DFT results

orthorhombic CoInLa4Te (#63) by DFT-r2SCAN => ε′(633 nm) -0.25, imaginary dielectric function ε_2(633 nm) 13
orthorhombic Co3Zr2 (#64) by DFT-r2SCAN => EFG V_zz (Zr) -2.21 ×10²¹ V/m², (V_xx − V_yy)/V_zz at the Zr site 0.65, unsigned quadrupole coupling constant (QCC) of Zr 9.42 MHz, highest Zr NQR frequency 2.64 MHz
Gd2YTaO7 (Cmcm) by DFT-r2SCAN => mean atomic spin moment of gadolinium including its induced spin density 7 μB
CdZnSe2 (P3m1), carriers: electrons by PBEsol, with the gap widened to HSE06's => high-frequency dielectric constant with the band gap corrected to the HSE06 value 6.4, static dielectric constant ε_0 with a scissor correction to the HSE06 gap 9.8